1. orthorhombic Y2ZnS4 (Pnma), at 300 K: r²SCAN κ_L along a in a single 100 nm grain 1.9 W/(m·K), lattice thermal conductivity along the b axis within a single 100 nm grain 2.7 W/(m·K), c-axis κ_ph within one 100 nm crystallite 2.5 W/(m·K)
2. SrSnSe3 (Pnma), at 600 K: r2SCAN+rVV10 κ_L along a in a single 100 nm grain 0.69 W/(m·K), lattice thermal conductivity along the b axis within a single 100 nm grain 1.3 W/(m·K), c-axis κ_ph within one 100 nm crystallite 0.57 W/(m·K)
3. triclinic Mg2MnNbO6 (P1), at 300 K: r2SCAN+U κ_L along a in a single 100 nm grain 5.5 W/(m·K), lattice thermal conductivity along the b axis within a single 100 nm grain 5.1 W/(m·K), c-axis κ_ph within one 100 nm crystallite 5.5 W/(m·K)
4. CaPdIrO6 (P-31c), at 600 K: r²SCAN κ_L along a in a single 100 nm grain 4.8 W/(m·K), lattice thermal conductivity along the b axis within a single 100 nm grain 4.8 W/(m·K), c-axis κ_ph within one 100 nm crystallite 1.7 W/(m·K)
5. Sr2HfSnO6 (P21/c), at 300 K: r²SCAN κ_L along a in a single 100 nm grain 3.4 W/(m·K), lattice thermal conductivity along the b axis within a single 100 nm grain 3.4 W/(m·K), c-axis κ_ph within one 100 nm crystallite 3.3 W/(m·K)
6. hexagonal samarium(III) oxide (P-3m1), at 300 K: r²SCAN κ_L along a in a single 100 nm grain 4.3 W/(m·K), lattice thermal conductivity along the b axis within a single 100 nm grain 4.3 W/(m·K), c-axis κ_ph within one 100 nm crystallite 3.9 W/(m·K)
7. orthorhombic CuZnPdO4 (Imma), at 600 K: r²SCAN κ_L along a in a single 100 nm grain 6.3 W/(m·K), lattice thermal conductivity along the b axis within a single 100 nm grain 8.9 W/(m·K), c-axis κ_ph within one 100 nm crystallite 4.6 W/(m·K)
8. tetragonal Ag3InGa2Se6 (I-4), at 300 K: r2SCAN+rVV10 κ_L along a in a single 100 nm grain 0.47 W/(m·K), lattice thermal conductivity along the b axis within a single 100 nm grain 0.47 W/(m·K), c-axis κ_ph within one 100 nm crystallite 0.40 W/(m·K)
9. Zn2GeSiAs4 (I-4), at 300 K: r²SCAN κ_L along a in a single 100 nm grain 7.7 W/(m·K), lattice thermal conductivity along the b axis within a single 100 nm grain 7.7 W/(m·K), c-axis κ_ph within one 100 nm crystallite 6.3 W/(m·K)
10. rhombohedral ordered Hg0.2Cd0.8Se (R3m), at 300 K: r2SCAN+rVV10 κ_L along a in a single 100 nm grain 1.3 W/(m·K), lattice thermal conductivity along the b axis within a single 100 nm grain 1.3 W/(m·K), c-axis κ_ph within one 100 nm crystallite 0.60 W/(m·K)
11. rhombohedral TlDyTe2 (R-3m), at 300 K: r2SCAN+rVV10 κ_L along a in a single 100 nm grain 1.1 W/(m·K), lattice thermal conductivity along the b axis within a single 100 nm grain 1.1 W/(m·K), c-axis κ_ph within one 100 nm crystallite 0.79 W/(m·K)
12. rhombohedral Ni2FeRhO6 (R3), at 300 K: r2SCAN+U κ_L along a in a single 100 nm grain 8.0 W/(m·K), lattice thermal conductivity along the b axis within a single 100 nm grain 8.0 W/(m·K), c-axis κ_ph within one 100 nm crystallite 7.8 W/(m·K)
13. NiFeO3 (R3), at 600 K: r2SCAN+U κ_L along a in a single 100 nm grain 4.3 W/(m·K), lattice thermal conductivity along the b axis within a single 100 nm grain 4.3 W/(m·K), c-axis κ_ph within one 100 nm crystallite 4.0 W/(m·K)
14. trigonal CsW3Cl9 (P-3), at 300 K: r2SCAN+U+rVV10 κ_L along a in a single 100 nm grain 0.56 W/(m·K), lattice thermal conductivity along the b axis within a single 100 nm grain 0.56 W/(m·K), c-axis κ_ph within one 100 nm crystallite 0.48 W/(m·K)
15. YAgTe2O8 (I-4), at 600 K: r²SCAN κ_L along a in a single 100 nm grain 1.4 W/(m·K), lattice thermal conductivity along the b axis within a single 100 nm grain 1.4 W/(m·K), c-axis κ_ph within one 100 nm crystallite 1.1 W/(m·K)
16. orthorhombic BaTb2O4 (Pnma), at 600 K: r²SCAN κ_L along a in a single 100 nm grain 1.7 W/(m·K), lattice thermal conductivity along the b axis within a single 100 nm grain 3.5 W/(m·K), c-axis κ_ph within one 100 nm crystallite 1.6 W/(m·K)
17. orthorhombic BaCuTe2O7 (Ama2), at 600 K: r²SCAN κ_L along a in a single 100 nm grain 3.0 W/(m·K), lattice thermal conductivity along the b axis within a single 100 nm grain 0.79 W/(m·K), c-axis κ_ph within one 100 nm crystallite 2.1 W/(m·K)
18. monoclinic Sr3TeO6 (tristrontium tellurate) (P2_1/c), at 300 K: r²SCAN κ_L along a in a single 100 nm grain 1.5 W/(m·K), lattice thermal conductivity along the b axis within a single 100 nm grain 1.6 W/(m·K), c-axis κ_ph within one 100 nm crystallite 1.7 W/(m·K)
19. La2YScSe6 (P21/c), at 300 K: r2SCAN+rVV10 κ_L along a in a single 100 nm grain 0.97 W/(m·K), lattice thermal conductivity along the b axis within a single 100 nm grain 1.3 W/(m·K), c-axis κ_ph within one 100 nm crystallite 1.1 W/(m·K)
20. monoclinic Ni2VO3(PO4) (Cm), at 600 K: r2SCAN+U κ_L along a in a single 100 nm grain 2.0 W/(m·K), lattice thermal conductivity along the b axis within a single 100 nm grain 1.7 W/(m·K), c-axis κ_ph within one 100 nm crystallite 1.9 W/(m·K)
21. HoVO4 (I41/amd), at 600 K: r²SCAN κ_L along a in a single 100 nm grain 3.0 W/(m·K), lattice thermal conductivity along the b axis within a single 100 nm grain 3.0 W/(m·K), c-axis κ_ph within one 100 nm crystallite 4.0 W/(m·K)
22. hexagonal cerium orthophosphate, at 600 K: r2SCAN+U κ_L along a in a single 100 nm grain 1.5 W/(m·K), lattice thermal conductivity along the b axis within a single 100 nm grain 1.5 W/(m·K), c-axis κ_ph within one 100 nm crystallite 2.4 W/(m·K)
23. tetragonal Zr2RuPdSb2 (I-42d), at 600 K: r²SCAN κ_L along a in a single 100 nm grain 4.7 W/(m·K), lattice thermal conductivity along the b axis within a single 100 nm grain 4.7 W/(m·K), c-axis κ_ph within one 100 nm crystallite 4.6 W/(m·K)
24. tetragonal Ba2ZnSe2F2 (P-4m2), at 300 K: r²SCAN κ_L along a in a single 100 nm grain 3.3 W/(m·K), lattice thermal conductivity along the b axis within a single 100 nm grain 3.3 W/(m·K), c-axis κ_ph within one 100 nm crystallite 1.7 W/(m·K)
25. monoclinic LiYO2, at 600 K: r²SCAN κ_L along a in a single 100 nm grain 3.1 W/(m·K), lattice thermal conductivity along the b axis within a single 100 nm grain 3.0 W/(m·K), c-axis κ_ph within one 100 nm crystallite 2.8 W/(m·K)
26. monoclinic Cs2Ag2ThSe4 (C2/m), at 300 K: r2SCAN+rVV10 κ_L along a in a single 100 nm grain 0.88 W/(m·K), lattice thermal conductivity along the b axis within a single 100 nm grain 1.1 W/(m·K), c-axis κ_ph within one 100 nm crystallite 0.56 W/(m·K)
27. monoclinic Ba3Sr2Si2N6 (C2/c), at 300 K: r²SCAN κ_L along a in a single 100 nm grain 1.9 W/(m·K), lattice thermal conductivity along the b axis within a single 100 nm grain 1.5 W/(m·K), c-axis κ_ph within one 100 nm crystallite 1.5 W/(m·K)
28. triclinic ZnAl2Se3S (P1), at 600 K: r²SCAN κ_L along a in a single 100 nm grain 2.6 W/(m·K), lattice thermal conductivity along the b axis within a single 100 nm grain 2.6 W/(m·K), c-axis κ_ph within one 100 nm crystallite 3.0 W/(m·K)
29. suolunite (Ca2Si2O5(OH)2·H2O), at 300 K: r²SCAN κ_L along a in a single 100 nm grain 1.5 W/(m·K), lattice thermal conductivity along the b axis within a single 100 nm grain 1.4 W/(m·K), c-axis κ_ph within one 100 nm crystallite 1.5 W/(m·K)